First-principles data

| Formula | Symmetry | System | measured | Theory | Remark | Result |
|---|---|---|---|---|---|---|
| IrRhCaP2 | C2/m | - | - | DFT (r2SCAN) | - | absorption cross section per particle volume (C_abs/V) for a small sphere immersed in water, 400 to 700 nm 17 μm²/μm³; absorption cross section per particle volume (C_abs/V) for a small sphere immersed in water, 700 to 1350 nm 7.6 μm²/μm³ |
| rubidium aluminate (RbAlO2) | I-42d | - | - | DFT-PBEsol | - | formation energy -2.58 eV/atom |
| B23.3Si8.8Y6.1O61.8 glass | - | - | - | r2SCAN+rVV10 | a learned potential made the glass | ion-clamped dielectric constant 2.54; static dielectric constant ε_0 5.69 |
| zinc-blende BP | F-43m | +1.5% shear strain between [001] and [110] | unstrained BP (F-43m): thermal conductivity = 540 W/(m K) | DFT (r2SCAN) | - | wavenumber of the lowest-lying optical phonon at the Brillouin zone centre (negative if imaginary) 811.2 cm⁻¹; isotropic average of the lattice thermal conductivity tensor at 300 K 471.9 W/(m K); average κ_L at 300 K (isotopically pure) 525.2 W/(m K) |
| ScTa6Nb2 | P-3m1 | - | - | DFT (r2SCAN) | doubtful | near-Fermi-level density of states (DOS, window half-width ≈ 0.2 eV) 1.128 states/eV per atom |
| Ca3La3(BO3)5 | P63mc | - | - | DFT (r2SCAN) | - | Raman shift Δν̃ of the most intense peak 351 cm⁻¹; area fraction of the most intense Raman line in per cent 9; absolute Raman efficiency of the dominant peak 16 ×10⁻⁹ per cm per sr; total Raman scattering efficiency 180 ×10⁻⁹ per cm per sr; average electronic permittivity ε_el 3.42 |
| Y2GaSi | Amm2 | - | - | DFT (r2SCAN) | metallic, and in good metals electrons carry most of the heat | ratio of bulk to shear moduli (K/G) 1.33; longitudinal sound velocity 5.73 km/s; transverse wave speed c_T 3.51 km/s; average sound velocity 3.88 km/s; Debye temperature θ_D 407 K; minimum lattice thermal conductivity 0.88 W/(m K) |
| ZnAuCa2N | P21/m | - | - | DFT (r2SCAN) | - | free-carrier plasma energy without interband screening 3.40 eV; minimum principal-axis bare plasma energy ħω_p,min 1.62 eV; position of the lowest plasmon resonance 9.89 eV; total solar absorptance of an opaque surface 55 %; luminous transmittance T_lum for a 10 nm thin film 47 %; width of the hyperbolic region 0.24 eV |